- BaPb2S3 (space group Cmcm, No. 63): r2SCAN+rVV10 magnetic moment 0.00 μB per formula unit
- Lu2NiO5 (space group C2/m, No. 12): r2SCAN+U net moment 0.00 μB/formula unit
- SnTe2 (space group P3m1, No. 156): r2SCAN total spin moment per formula unit 0.00 μB
- Ti2Bi3Sb (space group Fmm2, No. 42): r2SCAN total magnetic moment 0.00 μB/formula unit